Simulation summary

Crystal & Space group & Theory & Electric field gradient (EFG) V$_{zz}$ at indium nuclei [×10²¹ V/m²] & Quadrupole asymmetry parameter for indium & In quadrupolar coupling constant C$_{Q}$ (absolute value) [MHz] & Highest pure quadrupole resonance frequency of indium [MHz] & Electric field gradient (EFG) V$_{zz}$ at gallium nuclei [×10²¹ V/m²] & Quadrupole asymmetry parameter for gallium \\
\hline
Sr$_{3}$InGaSn$_{2}$ & #44 & r2SCAN & -5.78 & 0.27 & 108 & 17.9 & -2.38 & 0.09 \\